DFT results

Sc6Ir5Cu (Cmmm) was studied in r2SCAN, where its absorption cross section per unit volume of a small sphere in water from 400 to 700 nm equals 23 μm²/μm³ and its absorption cross section per unit volume of a small sphere in water from 700 to 1350 nm equals 4.5 μm²/μm³. Within r2SCAN, SrRhC2 (Amm2) is found to have an absorption cross section per unit volume of a small sphere in water from 400 to 700 nm of 17 μm²/μm³ and an absorption cross section per unit volume of a small sphere in water from 700 to 1350 nm of 4.9 μm²/μm³.